{"compound": "tetragonal hafnium titanium platinum nitride HfTi2PtN", "space_group": "P4/mmm, #123", "method": "r2SCAN meta-GGA", "volume of the conventional unit cell [Å³]": 72.95, "number of formula units Z": 1, "volume per atom [Å³]": 14.59}